| Crystal | Space group | Functional | Remark | mh* along the heaviest direction [m₀] |
|---|---|---|---|---|
| ClIn3P2S | Pmn2_1, No. 31 | r2SCAN+rVV10 | or more | 50 |